DFT results

With DFT-LDA, we obtain for AlBaCuS3 (space group #63) a unit cell volume of 459.4 Å³, a number of atoms in the cell of 24 and a volume per atom of 19.14 Å³.
Calculations on AuAl (space group P213) with OFR2 yield a unit cell volume (Z = 4) of 130.9 Å³.
With PET-OMat-S (machine-learned potential), we obtain for face-centered cubic cobalt a unit cell volume (4 atoms) of 43.47 Å³ and a volume per atom of 10.87 Å³.
Calculations on C17H11BCl2F2N2O2 (space group P-1) with r²SCAN+rVV10 yield a unit cell volume of 773.3 Å³ and a number of formula units Z of 2.
Calculations on AlB4BiGa2O12 (space group #5) with r2SCAN meta-GGA yield a unit cell volume of 383.6 Å³ and a number of atoms in the cell of 40.
Calculations on Bi2La3Te (space group #164) with DFT (PBEsol) yield a unit cell volume (6 atoms) of 206.4 Å³.
With revPBE, we obtain for rock-salt AgCl (space group Fm-3m) a unit cell volume of 190.5 Å³ and a number of atoms in the cell of 8.
With SevenNet-l3i5 (machine-learned potential), we obtain for YAu2P2 (space group I4/mmm) a unit cell volume of 186.6 Å³ and a number of atoms in the cell of 10.
With PBE0, we obtain for Cu2ScTe4Y (space group #10) a unit cell volume (Z = 1) of 220.8 Å³ and a volume per atom of 27.60 Å³.
Calculations on Ga5InP3Sb3 (space group #156) with DFT (PBEsol) yield a unit cell volume (12 atoms) of 301.2 Å³.
With DFT (PBEsol), we obtain for CdTe2Zn (space group #160) a unit cell volume (hexagonal axes, 24 atoms) of 744.6 Å³ and a volume per atom of 31.02 Å³.
Calculations on AgCaSe2 (space group #8) with r2SCAN meta-GGA yield a unit cell volume of 4088 Å³ and a number of atoms in the cell of 160.
With rev-vdW-DF2, we obtain for rutile-type zirconium dioxide a unit cell volume (Z = 2) of 77.52 Å³ and a volume per atom of 12.92 Å³.
Calculations on Cr3Si (space group Fm-3m) with MACE-MPA-0 (machine-learned potential) yield a unit cell volume (16 atoms) of 181.7 Å³ and a volume per atom of 11.35 Å³.
With r²SCAN+rVV10, we obtain for Ca4PbPo5 (space group #139) a unit cell volume (Z = 2) of 697.0 Å³ and a volume per atom of 34.85 Å³.
With r²SCAN+U, we obtain for TiV2MoO10 (space group P21) a unit cell volume (28 atoms) of 427.3 Å³.
With r²SCAN0, we obtain for Mg3OSn (space group #221) a unit cell volume (Z = 1) of 80.77 Å³.
Calculations on IrSbTe (space group #14) with r2SCAN meta-GGA yield a unit cell volume (Z = 4) of 278.8 Å³.
Calculations on Cu2GeS3SeSr (space group #1) with MS0 yield a unit cell volume (Z = 1) of 177.2 Å³.
Calculations on Sr2LaO3 (space group C2/m) with r2SCAN meta-GGA yield a unit cell volume (12 atoms) of 205.1 Å³.
Calculations on Bi2Sb2SeTe5 (space group #12) with rev-vdW-DF2 yield a unit cell volume of 658.0 Å³ and a number of formula units Z of 2.
Calculations on MgPt6Si2Zn3 (space group #160) with PET-OMAD-S (machine-learned potential) yield a unit cell volume (hexagonal axes) of 552.9 Å³, a number of formula units Z of 3 and a volume per atom of 15.36 Å³.
Calculations on Cu3Mo2O10 (space group #14) with r²SCAN+U yield a unit cell volume (Z = 2) of 414.6 Å³.
Calculations on WO (space group Pm-3m) with MACE-MPA-0 (machine-learned potential) yield a unit cell volume of 85.34 Å³ and a number of formula units Z of 3.
With DFT-LDA, we obtain for GeO2Ti2 (space group #119) a unit cell volume of 152.9 Å³ and a number of atoms in the cell of 10.
Calculations on AlPt2Sr2 (space group #15) with r2SCAN meta-GGA yield a unit cell volume of 474.4 Å³ and a number of atoms in the cell of 20.
Calculations on Ba6O15Pt5 (space group #155) with vdW-DF2 yield a unit cell volume (hexagonal axes, 78 atoms) of 1331 Å³.
Calculations on Ca3N4SrZn2 (space group #38) with PET-OMAD-S (machine-learned potential) yield a unit cell volume of 328.3 Å³, a number of atoms in the cell of 20 and a volume per atom of 16.42 Å³.
With r2SCAN meta-GGA, we obtain for CuDySb2 (space group #129) a unit cell volume of 184.4 Å³ and a number of formula units Z of 2.
Calculations on LaRu2Si2 (space group #139) with PET-OMat-S (machine-learned potential) yield a unit cell volume of 179.6 Å³, a number of atoms in the cell of 10 and a volume per atom of 17.96 Å³.
With HSE06 hybrid DFT, we obtain for Br3ClCs2I2Pb (space group #42) a unit cell volume (36 atoms) of 1504 Å³.
With r²SCAN+D3(BJ), we obtain for Ge6TaTi2 (space group #21) a unit cell volume (Z = 2) of 279.8 Å³.